Simulation summary

Calculations on C8H6BrN in #2 with r2SCAN+rVV10 yield an energy above hull of 311 meV/atom, a cohesive energy of 5.08 eV/atom and a density of 1.80 g/cm³. Calculations on Ti3NbMn2 in #123 with r2SCAN meta-GGA yield a quadrupole coupling size (Mn) of 9.98 MHz and a highest NQR line (Mn) of 2.99 MHz. With r2SCAN+rVV10 with HSE06 band edges, we obtain for the gallium vacancy (V_Ga) in BaGa2Se4 in #66 a zero phonon line (electron capture at charge 0) of 1.63 eV, a relaxation energy (electron capture at charge 0) of 0.38 eV, an emission peak if radiative (electron capture at charge 0) of 1.26 eV and an emission width at 300 K (electron capture at charge 0) of 0.33 eV. Calculations on a nanosheet of Hf2SnSe6 in #162 (3-layer) with TASK yield a surface electron affinity of 5.38 eV. With PET-MAD-S 1.6 (machine-learned potential), we obtain for Na3Ag2AuC6 in #12 a volume of 18.1 Å³ per atom. With DFT (PBEsol), we obtain for NiCu2Al4 in #139 a volume of 13.8 Å³ per atom. Calculations on GeAsP in C2 (at 300 K) with r2SCAN+rVV10 yield a median free path (heat carriers) of 230 nm, a median speed (heat carriers) of 2.8 km/s and a median lifetime (heat carriers) of 78 ps. Calculations on YScIn2Te4 in P2/m with r2SCAN+rVV10 yield a plasma frequency of 0.83 eV, a rms Fermi velocity of 3.20 ×10⁵ m/s, a resistivity times mean free path of 305 ×10⁻¹⁶ Ω m², a lowest plasma frequency of 0.81 eV, a highest plasma frequency of 0.85 eV and a resistivity times mean free path along best axis of 243 ×10⁻¹⁶ Ω m².